Simulation summary

## NiCu2Zn [P4/mmm]
WC results
unit cell volume: 45.67 Å³
number of atoms in the cell: 4

## Ta5Mo [P4/mmm]
DFT (LDA) results
volume of the unit cell: 100.7 Å³
number of formula units Z: 1

## CuAuInSn2 [P3m1]
PET-OMat-S (machine-learned potential) results
cell volume: 118.0 Å³
number of formula units Z: 1

## Ga5AlN6 [R3]
MACE-MPA-0 (machine-learned potential) results
unit cell volume (hexagonal axes, Z = 3): 414.7 Å³

## CuNi2Co3 [P4/mmm]
DFT-r2SCAN results
unit cell volume (Z = 1): 64.98 Å³
volume per atom: 10.83 Å³

## RbKHgP [P63mc]
DFT-HSE06 results
cell volume V (8 atoms): 260.3 Å³
volume per atom: 32.54 Å³

## YRuIrP2 [I-4m2]
DFT-r2SCAN results
cell volume: 154.9 Å³
number of formula units Z: 2
volume per atom: 15.49 Å³

## Ca2LaPt2 [I4/mmm]
SevenNet-l3i5 (machine-learned potential) results
unit-cell volume (Z = 2): 259.6 Å³

## ordered K0.5Li0.5SrOF2 [Cmc21]
r²SCAN+rVV10 results
volume of the unit cell (40 atoms): 598.0 Å³

## ordered Mg0.5Zn0.5AlSbTe [Pmn21]
DFT-r2SCAN results
unit cell volume (16 atoms): 484.0 Å³

## tungsten tetraboride (WB4) [Immm]
DFT-r2SCAN results
unit cell volume (10 atoms): 85.39 Å³

## SrPo [Fm-3m]
DFT-r2SCAN results
unit cell volume: 322.4 Å³
number of atoms in the cell: 8
volume per atom: 40.30 Å³